Calculated properties

When Si2CNF in P3m1 is calculated with r2SCAN, the bulk modulus is 78 GPa. We ran r²SCAN+rVV10 on C₄H₈Br₂CdO₄Pb₂ in P-1 and found that its bulk modulus is 20 GPa. When Mn₃RhIr₁₂ in P4/mmm is calculated with r2SCAN, the bulk modulus is 301 GPa. When Rb2Mg3H8 in C2/m is calculated with r2SCAN, the bulk modulus is 27 GPa. When ScCo₂Zn in Cmcm is calculated with r2SCAN, the bulk modulus is 112 GPa. When GaAlS3 in Cmc21 is calculated with rVV10, the bulk modulus is 45 GPa. We ran r2SCAN on Ba₄SrO₅ in R-3m and found that its bulk modulus is 79 GPa. We ran HSEsol on cubic cadmium fluoride and found that its bulk modulus is 117 GPa. When it is measured, the bulk modulus is 106 GPa.